Crystal; Symmetry; System; Theory; Remark; Result; experiment
SrAl2(P2O7)2; P-1, #2; mobile holes (h⁺); HSE06+SOC; The holes are so heavy that they may hop rather than move in bands, which the calculation assumes; "highest power factor normalised by the relaxation time at room temperature 8.3 ×10¹⁰ W/(m K² s); highest power factor normalised by the relaxation time at 600 K 13 ×10¹⁰ W/(m K² s); highest power factor normalised by the relaxation time at 900 K 13 ×10¹⁰ W/(m K² s)"; -
PdPtTeO6; P-31c; at 300 K; r²SCAN; -; "κ-weighted median phonon group velocity for transport along the least conductive direction 1.8 km s⁻¹; median lifetime of phonons carrying heat along the worst-conducting direction 34 ps"; -
Hf(HPO3)2; P-3, #147; -; r2SCAN+rVV10; -; "O 2p orbital occupancy per atom 5.0; O 2p-band center vs. VBM (occupied states) -2.59 eV"; -
LiMgPd2Al2; P-3m1; -; r²SCAN; -; bulk resistivity times mean free path along the axis where the product is largest 13.8 ×10⁻¹⁶ Ω m²; -
C9H5CrNO4; P21/c; F on O's site, site 4e at 0.45 0.62 0.05; r2SCAN+rVV10 with HSE06 band edges; further charges may be stable; "(-1/0) defect level above the top of the valence band 1.90 eV; (-1/0) defect level below the bottom of the conduction band 0.80 eV"; -
La2Pt3InGe4; P-4m2, #115; -; r²SCAN; -; ΔH_f -0.93 eV per atom; -
Sr3(AsO4)2; R-3m; -; r2SCAN+rVV10; -; ΔH_f -2.58 eV per atom; formation enthalpy -3317.1 kJ/mol, or -2.6446 eV/atom (298 K)
Cr2AlC(0001)/LaCu2(0001) stack; -; -; r2SCAN+rVV10; -; "W_sep 3.76 J/m2; shortest distance across the interface 2.37 Å; V_CPD 0.42 eV"; -
InP; -; -; r2SCAN+rVV10; -; "D_calc 4.75 g/cc; formation energy with respect to competing phases -251 meV per atom; cohesive energy 3.45 eV per atom"; density 4810 kg/m³ (zincblende, 298 K), cohesive energy 155 kcal/mol (four-coordinate structure)
Sn4AsTe2Se; P2/m; -; r2SCAN+rVV10; -; density of states at the Fermi level with spin-orbit coupling 0.34 per eV per atom; -
ZnCoCr4O8 (100) surface; F-43m, #216; terminated by half a plane of Co over Cr2O2, from the bulk band edges; r2SCAN+U; -; surface ionization potential (IP) 5.14 eV; -
LiTaF6; R-3, #148; V(Li); r2SCAN with HSE06 band edges; -; "E_ZPL (electron capture, initial charge 0) 7.08 eV; reorganisation energy λ for electron capture by a centre of charge 0 2.56 eV; average phonon energy for electron capture in charge state 0 57 meV; lower-bound Huang-Rhys factor for capture of an electron by the defect with charge 0 45.2; classical barrier for electron capture by multiphonon emission at a center of charge 0 1.99 eV; E_em (radiative e⁻ capture, initial charge 0) 4.52 eV"; -